DFT results

Calculations on Sc3AlN4 [Imm2] with DFT-PBEsol yield a cell volume (16 atoms) of 197.6 Å³.